compound  symmetry  case  theory  result
In6AsO12  R-3  -  r²SCAN  mean vibrational wavenumber of the In sublattice 152 1/cm; mean vibrational wavenumber of the As sublattice 238 1/cm; mean vibrational wavenumber of the O sublattice 421 1/cm
V3TiC2P2  P3m1  Vac_P^{0} center (next to 3 Ti and 3 V), 32 atoms per supercell  PBEsol+DMFT  largest paramagnetic-state d-shell local moment at long times 0.137 μ_B; largest equal-time local magnetic moment of any d shell 1.794 μ_B